DFT results

1. rhombohedral K2TlPu3O12 in R-3m: DFT-r2SCAN net magnetic moment μ 0.06 μB/atom
2. monoclinic TlLuP2S6 in P21: DFT-r2SCAN Tl 6s electron count per atom (filled states) 2.0, DOS-weighted average of E − E_VBM over occupied Tl 6s states -3.71 eV, Tl 6p electron count per atom (filled states) 0.8, Lu 5d electron count per atom (filled states) 1.8, Lu 4f electron count per atom (filled states) 14, DOS-weighted average of E − E_VBM over occupied Lu 4f states -4.57 eV
3. titanium cobalt antimonide (110) (F-43m)/tin dioxide (100) (P42/mnm) stack: r2SCAN+rVV10 work of separation (WoS) 2.59 J m-2, minimum atom–atom distance between film and substrate 1.82 Å, interface dipole potential step ΔV -1.95 eV
4. K3CrF6 in Fm-3m: r2SCAN+U theoretical band-gap energy 4.30 eV
5. rhombohedral InGa4PAs4 in R3m, +0.75% equibiaxial strain in (0001): DFT-HSE06 (remark: without LO-TO splitting) highest Γ-point phonon frequency 364 cm-1
6. rhombohedral Cs4SrMg3F12 in R-3m: DFT-r2SCAN hole effective mass in the ab plane 30 m_0
7. CrB-type vanadium monoboride: HSE06+SOC undoped electrical conductivity over relaxation time along the c axis at 300 K 400 ×10¹⁸ per Ω m s, undoped electrical conductivity over relaxation time along the c axis at 600 K 390 ×10¹⁸ per Ω m s, undoped electrical conductivity over relaxation time along the c axis at 900 K 390 ×10¹⁸ per Ω m s
8. Pm-3m RuAl(110) on Ia-3 Y2O3(110): r2SCAN+rVV10 with HSE06 band edges (remark: this method failed a lab check: a barrier's change between two metals on one substrate) Schottky barrier Φn 2.16 eV, Schottky barrier Φp 3.52 eV
9. anti-NiAs-type niobium nitride: rev-vdW-DF2 (remark: doubtful: it includes the strain energy of another functional's geometry) formation enthalpy -1.39 eV per atom [experimental value: NbN (phase not stated): formation enthalpy = -56.2 kcal/mol (298 K)]
10. hexagonal Sc3NiCu2Zn3 in P-62m: DFT-r2SCAN modulus of elasticity in shear 32.1 GPa, modulus of elasticity in tension 87.2 GPa, Poisson's ratio 0.36, calculated density 6.01 g/cm3, hydrostatic bulk modulus 103 GPa, elastic anisotropy (universal index) 1.9
11. tetragonal La2Y2CSb2 in I4/mmm: r2SCAN+rVV10 hydrostatic bulk modulus 70.3 GPa
12. cubic WMg6 in Fm-3m: DFT (LDA) incompressibility 61 GPa
13. orthorhombic lithium orthogermanate in Cmcm, O vacancy (V(O)), frac. coords [0, 0.2, 0.51], Wyckoff symbol 8f: r2SCAN with HSE06 band edges (remark: further charges may be stable) no. of unpaired e⁻ (charge +2) 0.00, no. of unpaired e⁻ (charge +1) 1, no. of unpaired e⁻ (charge 0) 0.00
14. monoclinic KTl3Br6 in P21/c: r2SCAN+rVV10 effective mass mn* for electrons 15° away from the c axis 7.9 m_0, effective electron mass at 15° to the a* axis 11 m_0, electron m* (∥ b) 13 m_0
15. monoclinic AuHgF5 in C2/m: optB86b-vdW electronic density of states near the Fermi level (within about 0.2 eV) 0.455 states/eV per atom
16. trigonal Cr2UO6 in P-31m: r2SCAN+U Cr 3d electron count per atom (filled states) 4.1, DOS-weighted average of E − E_VBM over occupied Cr 3d states -2.17 eV, U 6d electron count per atom (filled states) 1.6, DOS-weighted average of E − E_VBM over occupied U 6d states -4.32 eV, U 5f electron count per atom (filled states) 2.4, DOS-weighted average of E − E_VBM over occupied U 5f states -2.68 eV